Calculated properties

pyroxmangite (manganese(II) metasilicate) by r2SCAN+U → calculated least direct gap 3.35 eV
CdAt$_{2}$ (space group R-3m) by r2SCAN+rVV10 → hole mass (in the ab plane) 0.86 m_e, hole mass (along c) 0.89 m_e
Ca$_{2}$Pd$_{4}$SiGeAs$_{2}$ (space group Amm2) by PET-MAD-S 1.6 (machine-learned potential) → bulk modulus 92 GPa
Y$_{3}$Mg$_{2}$Pd$_{2}$ (space group Cmmm) by r2SCAN meta-GGA → states at the Fermi level 0.58 per eV per atom
FeB-type YNi by r2SCAN meta-GGA → formation energy -0.37 eV/atom
AuSiTe (space group C2/m) by r2SCAN+rVV10 → reflectance (450 nm) 49 %, reflectance (550 nm) 45 %, reflectance (633 nm) 46 %, reflectance (650 nm) 46 %
Cs$_{2}$MoOF$_{5}$, slab cut parallel to the (100) plane, parent-cubic {110} orientation, thickness of about 10 Å, with replacement of the outermost fluorine by chlorine by HSE12 → calculated band gap 3.50 eV
rock-salt sodium hydride by DFT (PBEsol) → shear modulus (Hill average) 20.31 GPa, Young's modulus (Hill average) 47.55 GPa, elastic constant C11 47.53 GPa, elastic constant C12 12.36 GPa, elastic constant C44 22.35 GPa, highest zone-centre vibration of the computed cell 836.8 cm⁻¹
Ta$_{2}$B(001)/orthorhombic CsPbBr$_{3}$(010) stack by r2SCAN+rVV10 (remark: this method failed a lab check: work of separation) → work of separation 1.57 J/m²
Al(111)/TiGe$_{2}$(111) stack by r2SCAN+rVV10 → work of separation 1.61 J/m², shortest distance across 2.41 Å, contact potential -0.308 eV
KLa(NH$_{2}$)$_{4}$ (space group C2/c) by r2SCAN meta-GGA → electrons per atom (filled shells, N 2p) 4.3, band centre from the valence band top (filled shells, N 2p) -2.64 eV, electrons per atom (filled shells, H 1s) 0.4, band centre from the valence band top (filled shells, H 1s) -5.63 eV
CuSe$_{2}$Cl (space group P2$_{1}$/c), holes by r2SCAN+SOC (remark: The undoped crystal's own electrons and holes change the coefficient by 10 μV/K or more up to 10¹⁸ per cm³ at 600 K and up to 10¹⁹ at 900 K, and the second set's often at heavier doping and lower temperature too. Those values, of which some even have their sign reversed, hang on the gap, and on giving electrons and holes the same relaxation time. r2SCAN usually makes a gap too narrow) → Seebeck coefficient at 300 K (doping 1e+18 per cm³) 631 μV/K, Seebeck coefficient at 300 K (doping 1e+19 per cm³) 433 μV/K, Seebeck coefficient at 300 K (doping 1e+20 per cm³) 238 μV/K, Seebeck coefficient at 300 K (doping 1e+21 per cm³) 87 μV/K